First-principles data

When FeBr3 (R-3) is calculated with r2SCAN+U+rVV10, the mean on-site interatomic force constant (IFC) for Fe is 115 N/m and the mean on-site interatomic force constant (IFC) for Br is 74 N/m.

We ran r2SCAN+rVV10 on PtGe2Te2S2 (C2/m) and found that its mean on-site interatomic force constant (IFC) for Pt is 252 N/m, its mean on-site interatomic force constant (IFC) for Ge is 164 N/m, its mean on-site interatomic force constant (IFC) for Te is 154 N/m and its mean on-site interatomic force constant (IFC) for S is 100 N/m.

We ran r2SCAN+rVV10 on Ba6Zn6ZrS14 (I4/mcm) and found that its mean on-site interatomic force constant (IFC) for Ba is 60 N/m, its mean on-site interatomic force constant (IFC) for Zn is 118 N/m, its mean on-site interatomic force constant (IFC) for Zr is 180 N/m and its mean on-site interatomic force constant (IFC) for S is 111 N/m.

We ran r2SCAN+U on MnVF5·2H2O (Imma) and found that its mean on-site interatomic force constant (IFC) for Mn is 158 N/m, its mean on-site interatomic force constant (IFC) for V is 410 N/m, its mean on-site interatomic force constant (IFC) for O is 592 N/m, its mean on-site interatomic force constant (IFC) for H is 279 N/m and its mean on-site interatomic force constant (IFC) for F is 119 N/m.

We ran r2SCAN+rVV10 on Ca2Bi2Se5 (P-3m1) and found that its mean on-site interatomic force constant (IFC) for Ca is 80 N/m, its mean on-site interatomic force constant (IFC) for Bi is 92 N/m and its mean on-site interatomic force constant (IFC) for Se is 79 N/m.

We ran DFT-r2SCAN on Y2Pd2O5 (P42/m) and found that its mean on-site interatomic force constant (IFC) for Y is 181 N/m, its mean on-site interatomic force constant (IFC) for Pd is 368 N/m and its mean on-site interatomic force constant (IFC) for O is 200 N/m.

We ran DFT-r2SCAN on rocksalt YN (Fm-3m) and found that its mean on-site interatomic force constant (IFC) for Y is 206 N/m and its mean on-site interatomic force constant (IFC) for N is 142 N/m.

We ran r2SCAN+rVV10 on BiMnSe3 (P21/m) and found that its mean on-site interatomic force constant (IFC) for Bi is 84 N/m, its mean on-site interatomic force constant (IFC) for Mn is 102 N/m and its mean on-site interatomic force constant (IFC) for Se is 76 N/m.

We ran DFT-r2SCAN on SrGeWO6 (P312) and found that its mean on-site interatomic force constant (IFC) for Sr is 93 N/m, its mean on-site interatomic force constant (IFC) for Ge is 410 N/m, its mean on-site interatomic force constant (IFC) for W is 636 N/m and its mean on-site interatomic force constant (IFC) for O is 244 N/m.

When BaZn2Si2O7 (Cmcm) is calculated with DFT-r2SCAN, the mean on-site interatomic force constant (IFC) for Ba is 91 N/m, the mean on-site interatomic force constant (IFC) for Zn is 183 N/m, the mean on-site interatomic force constant (IFC) for Si is 740 N/m and the mean on-site interatomic force constant (IFC) for O is 301 N/m.

We ran r2SCAN+U+rVV10 on KMgMnCl6 (C2/c) and found that its mean on-site interatomic force constant (IFC) for K is 33 N/m, its mean on-site interatomic force constant (IFC) for Mg is 96 N/m, its mean on-site interatomic force constant (IFC) for Mn is 181 N/m and its mean on-site interatomic force constant (IFC) for Cl is 71 N/m.

We ran r2SCAN+rVV10 on ordered FeTe0.25Se0.75 (Amm2) and found that its mean on-site interatomic force constant (IFC) for Fe is 134 N/m, its mean on-site interatomic force constant (IFC) for Te is 129 N/m and its mean on-site interatomic force constant (IFC) for Se is 130 N/m.

When D019 Ni3Sn is calculated with DFT-r2SCAN, the mean on-site interatomic force constant (IFC) for Ni is 124 N/m and the mean on-site interatomic force constant (IFC) for Sn is 182 N/m.

We ran DFT-r2SCAN on FePt2O6 (P-31m) and found that its mean on-site interatomic force constant (IFC) for Fe is 107 N/m, its mean on-site interatomic force constant (IFC) for Pt is 663 N/m and its mean on-site interatomic force constant (IFC) for O is 227 N/m.

We ran r2SCAN+rVV10 on K2Pb3(CO3)3F2 (P63/mmc) and found that its mean on-site interatomic force constant (IFC) for K is 44 N/m, its mean on-site interatomic force constant (IFC) for Pb is 104 N/m, its mean on-site interatomic force constant (IFC) for C is 864 N/m, its mean on-site interatomic force constant (IFC) for O is 365 N/m and its mean on-site interatomic force constant (IFC) for F is 53 N/m.

When RbAgO (I4/mmm) is calculated with DFT-r2SCAN, the mean on-site interatomic force constant (IFC) for Rb is 39 N/m, the mean on-site interatomic force constant (IFC) for Ag is 158 N/m and the mean on-site interatomic force constant (IFC) for O is 144 N/m.

We ran DFT-r2SCAN on coulsellite (Na3CaMg3AlF14) and found that its mean on-site interatomic force constant (IFC) for Na is 53 N/m, its mean on-site interatomic force constant (IFC) for Ca is 133 N/m, its mean on-site interatomic force constant (IFC) for Mg is 214 N/m, its mean on-site interatomic force constant (IFC) for Al is 409 N/m and its mean on-site interatomic force constant (IFC) for F is 126 N/m.

When Zr9Ni2P4 (P4/mbm) is calculated with DFT-r2SCAN, the mean on-site interatomic force constant (IFC) for Zr is 150 N/m, the mean on-site interatomic force constant (IFC) for Ni is 115 N/m and the mean on-site interatomic force constant (IFC) for P is 161 N/m.

When Ba2Gd2Si4O13 (C2/c) is calculated with DFT-r2SCAN, the mean on-site interatomic force constant (IFC) for Ba is 99 N/m, the mean on-site interatomic force constant (IFC) for Gd is 230 N/m, the mean on-site interatomic force constant (IFC) for Si is 733 N/m and the mean on-site interatomic force constant (IFC) for O is 293 N/m.

When Mg5VO6 (C2/m) is calculated with r2SCAN+U, the mean on-site interatomic force constant (IFC) for Mg is 185 N/m, the mean on-site interatomic force constant (IFC) for V is 282 N/m and the mean on-site interatomic force constant (IFC) for O is 197 N/m.

When BaY2Si2O7F2 (P-1) is calculated with DFT-r2SCAN, the mean on-site interatomic force constant (IFC) for Ba is 108 N/m, the mean on-site interatomic force constant (IFC) for Y is 239 N/m, the mean on-site interatomic force constant (IFC) for Si is 738 N/m, the mean on-site interatomic force constant (IFC) for O is 293 N/m and the mean on-site interatomic force constant (IFC) for F is 90 N/m.

We ran r2SCAN+rVV10 on CsTmS2 (R-3m) and found that its mean on-site interatomic force constant (IFC) for Cs is 40 N/m, its mean on-site interatomic force constant (IFC) for Tm is 136 N/m and its mean on-site interatomic force constant (IFC) for S is 100 N/m.

When Ca3CuRhO6 (C2/c) is calculated with DFT-r2SCAN, the mean on-site interatomic force constant (IFC) for Ca is 111 N/m, the mean on-site interatomic force constant (IFC) for Cu is 218 N/m, the mean on-site interatomic force constant (IFC) for Rh is 595 N/m and the mean on-site interatomic force constant (IFC) for O is 168 N/m.

We ran r2SCAN+rVV10 on TlSe-type TlS and found that its mean on-site interatomic force constant (IFC) for Tl is 74 N/m and its mean on-site interatomic force constant (IFC) for S is 83 N/m.